B2Mo2Ta (P4/mbm)
functional: DFT-r2SCAN
cell volume V: 117.7 Å³
number of atoms in the cell: 10

HfMoN7Nb5 (I4mm)
functional: DFT-r2SCAN
unit-cell volume (Z = 2): 302.8 Å³

perovskite YGaO3 (Pnma)
functional: MACE-MPA-0 (machine-learned potential)
cell volume: 227.7 Å³
number of atoms in the cell: 20

Cs2TlPaBr8 (P2/m)
functional: r2SCAN+rVV10
unit-cell volume: 519.6 Å³
number of formula units Z: 1